* V2Sr5N6 (C2/c, no. 15): r2SCAN meta-GGA energy above the convex hull 66 meV per atom, energy of cohesion 4.80 eV/atom, ρ 4.59 g/cm3
* Zn3Rh4Ge (R-3m, no. 166): r2SCAN meta-GGA average Bader charge of Rh -0.49 e, average Bader charge of Zn 0.50 e, average Bader charge of Ge 0.49 e